DFT results

formula	space group	method	result
Pt2PdNiGe4	Pm	DFT-PBE	volume of the conventional unit cell 128.2 Å³; number of formula units Z 1
WPt5Al4	P4/mmm	DFT-PBEsol	volume of the unit cell (10 atoms) 144.1 Å³
CaCu2SeS	C2/m	r2SCAN+rVV10	conventional cell volume (Z = 4) 360.5 Å³; volume per atom 18.03 Å³
Ag3AsO4	P-43n	MACE-MPA-0 (machine-learned potential)	unit cell volume 244.8 Å³; number of atoms in the cell 16; volume per atom 15.30 Å³
ScNbO4	C2/c	DFT-HSE06	unit cell volume 262.8 Å³; number of atoms in the cell 24
AgRh(CO3)2	R-3	r2SCAN+D4	unit cell volume (hexagonal axes) 323.7 Å³; number of formula units Z 3
RuPtCu2Al8	C2	DFT-PBE	unit cell volume 372.2 Å³; number of atoms in the cell 24
C4H10Br2CuN10	P-1	rVV10	cell volume V (Z = 1) 292.6 Å³
B1 ZrN	-	TPSS	cell volume V 96.83 Å³; number of atoms in the cell 8
L12 Pd3Sn	Pm-3m	B3LYP	cell volume 67.76 Å³; number of formula units Z 1
Sn4C3Ge	P3m1	DFT (LDA)	unit-cell volume (Z = 1) 146.9 Å³; volume per atom 18.36 Å³
Ti3Ta6Mo2W	Immm	PET-OMAD-S (machine-learned potential)	volume of the conventional unit cell (24 atoms) 401.7 Å³
SrPuRuO6	P-31c	DFT-r2SCAN	unit cell volume 270.9 Å³; number of formula units Z 2; volume per atom 15.05 Å³
Lu2InGaN4	Amm2	mBEEF	cell volume V 240.2 Å³; number of formula units Z 2; volume per atom 15.01 Å³
BaMg2MnTe4	Cmcm	r2SCAN+rVV10	cell volume V 969.9 Å³; number of atoms in the cell 32; volume per atom 30.31 Å³
HgIn4As4S	R3m	DFT-PBEsol	conventional cell volume (hexagonal axes) 830.9 Å³; number of atoms in the cell 30
RuGa	C2/m	DFT-r2SCAN	unit cell volume 110.8 Å³; number of formula units Z 4; volume per atom 13.85 Å³
MnAs2O6	P-31m	DFT-PBEsol	cell volume 94.26 Å³; number of formula units Z 1
Al2Rh	Pmmm	BEEF-vdW	unit-cell volume (6 atoms) 86.57 Å³
Xe	P63/mmc	PBEsol+D3	volume of the conventional unit cell 107.5 Å³; number of atoms in the cell 2
beta-AgI	-	revPBE+D3	unit cell volume (Z = 2) 136.0 Å³; volume per atom 34.00 Å³
InGaAl4N6	P3m1	PET-MAD-S 1.6 (machine-learned potential)	unit cell volume 136.7 Å³; number of formula units Z 1
SrAg2Si2	Fmmm	DFT-PBEsol	volume of the conventional unit cell (Z = 4) 391.0 Å³
SrCuSbF	P4/nmm	MS-PBEl	volume of the conventional unit cell 168.7 Å³; number of formula units Z 2; volume per atom 21.09 Å³
FeCo2Ni5	P2/m	DFT-PBEsol	cell volume (8 atoms) 83.86 Å³; volume per atom 10.48 Å³
C2Si3	Imm2	DFT-r2SCAN	volume of the conventional unit cell (Z = 4) 237.4 Å³
Ti2FeRh	Fm-3m	DFT-r2SCAN	unit cell volume (16 atoms) 226.2 Å³
TmNiAl2	Cmcm	DFT-r2SCAN	unit cell volume (Z = 4) 272.6 Å³
CsCl2F	P4/mmm	r2SCAN+rVV10	conventional cell volume (Z = 1) 117.9 Å³; volume per atom 29.47 Å³
C8H10N6O5	P21	r2SCAN+rVV10	unit-cell volume 553.3 Å³; number of atoms in the cell 58
TaPtTe3	P21/m	r2SCAN+rVV10	volume of the unit cell 1085 Å³; number of formula units Z 8
BaAgCuCl5	C2/c	r2SCAN+U+rVV10	unit cell volume 825.6 Å³; number of formula units Z 4